Computed values

Y2Ni2Sn in Immm, No. 71 | PBEsol + SOC | electron phonon coupling lambda 0.38 | three lowest branches share of lambda 39 % | superconducting temperature 0.15 K | superconducting temperature anisotropic 0.23 K | superconducting temperature by McMillan's formula 0.18 K | superconducting temperature by Allen and Dynes formula 0.18 K
Ta6FeGa2 in P-62m, No. 189 | r2SCAN (remark: metallic, and in good metals electrons carry most of the heat) | bulk over shear modulus 1.99 | longitudinal sound speed 4.87 km/s | transverse sound speed 2.67 km/s | mean sound speed 2.98 km/s | Debye temperature 348 K | minimum lattice thermal conductivity 0.88 W/(m K)
NbCoPtSi2 in I-4m2, No. 119 | TM | formation energy -0.60 eV/atom
Rh3TeBr7 in P3m1, No. 156 | r²SCAN+rVV10 | hole mass (in the ab plane) 4.8 m_e | hole mass (along c) 7.3 m_e
Sr4Mg2In6Al7Cd in Amm2, No. 38, intermediate pair | r²SCAN+rVV10 (remark: doubtful) | interaction energy of the pair (negative for attraction) 0.109 eV
stannous sulfate (SnSO4) in Pnma, No. 62 | r²SCAN+rVV10 | elastic constant (C11) 48.7 GPa | elastic constant (C12) 37.5 GPa | elastic constant (C13) 3.1 GPa | elastic constant (C22) 78.0 GPa | elastic constant (C23) 17.5 GPa | elastic constant (C33) 51.0 GPa
double perovskite Ba2InSbO6 | AMSET without the carriers' screening of phonons (r²SCAN's bands fitted to HSE06's, with spin-orbit coupling) | share of polar phonons in the pure crystal's scattering of holes at 600 K 98 % | ratio of the best axis's peak power factor with holes at 600 K by AMSET to the worst axis's at that doping 1.0 | peak power factor with holes at 600 K by AMSET along the best axis 4.6 μW/(cm K²) | conductivity with 10¹⁹ holes per cm³ at 600 K by AMSET 2 S/cm | mobility with 10¹⁹ holes per cm³ at 600 K by AMSET 1 cm²/(V s)
Li3PaSn2Se6 in C2/m, No. 12 | r2SCAN | mean Bader charge (Li) 0.91 e | mean Bader charge (Pa) 2.14 e | mean Bader charge (Sn) 0.98 e | mean Bader charge (Se) -1.14 e